Compound, Symmetry, Case, Method, Lattice thermal conductivity within one 100 nm grain (a) [W/(m K)], Lattice thermal conductivity within one 100 nm grain (b) [W/(m K)], Lattice thermal conductivity within one 100 nm grain (c) [W/(m K)]
NaLiAl2Te4, I-4, at 300 K, r2SCAN+rVV10, 1.2, 1.2, 1.1
tetragonal BaPr2Sc2O7, "P42/mnm, No. 136", at 600 K, r²SCAN, 2.0, 2.0, 1.8
triclinic PrMnGeO5, "P-1, No. 2", at 300 K, r2SCAN+U, 3.1, 3.5, 3.8
orthorhombic K2LiAlP2, "Ibam, No. 72", at 300 K, r²SCAN, 3.1, 1.4, 4.4
rhombohedral K3Ag3As2, "R-3m, No. 166", at 300 K, r2SCAN+rVV10, 0.89, 0.89, 0.64
rhombohedral PdGeF6, "R-3, No. 148", at 300 K, r²SCAN, 4.4, 4.4, 5.7
monoclinic La2YScSe6, "P21/c, No. 14", at 300 K, r2SCAN+rVV10, 0.97, 1.3, 1.1
orthorhombic Cu3TaTe2S2, "Cmm2, No. 35", at 300 K, r²SCAN, 2.9, 2.8, 2.3
aragonite-type EuCO3, -, at 300 K, r²SCAN, 1.9, 2.2, 2.0
rhombohedral YWN3, "R3c, No. 161", at 300 K, r²SCAN, 5.5, 5.5, 4.2
triclinic As2Se3, "P-1, No. 2", at 300 K, r2SCAN+rVV10, 0.96, 0.73, 0.41
monoclinic La2O2(SO4), "C2/c, No. 15", at 300 K, r²SCAN, 1.8, 3.2, 3.3